DFT results

CuScTe2 (C2/m, No. 12) was studied in r2SCAN+rVV10, where its mean phonon frequency equals 129 cm⁻¹, its ΘD from the first moment of the phonon DOS equals 248 K, its largest phonon DOS gap equals 0 cm⁻¹, its vibrational energy at 0 K equals 24.0 meV atom⁻¹ and its specific heat at constant volume at 298 K equals 0.264 J/g·K.
Within hybrid DFT (HSE06), BaCu4P10 (R3m) is found to have a theoretical band gap of 0.70 eV.
Holes in Ba2BiTaO6 (C2/m) was studied in HSE06 with spin–orbit coupling, where its Seebeck coefficient α for a doping density of 1e+18/cm³ at 300 K equals 479 μV/K, its Seebeck coefficient α for a doping density of 1e+19/cm³ at 300 K equals 287 μV/K, its Seebeck coefficient α for a doping density of 1e+20/cm³ at 300 K equals 125 μV/K and its Seebeck coefficient α for a doping density of 1e+21/cm³ at 300 K equals 40 μV/K.
In substituting for Al in LaGaAl (P63/mmc) (1 in 8) was studied in DFT (r2SCAN), where its lattice parameter along the a axis equals 4.376 Å, its c-axis lattice parameter equals 9.038 Å, its doped-site bond distance d_avg, averaged over the 3 nearest neighbours equals 2.612 Å and its relative change in volume per atom equals 1.079 %.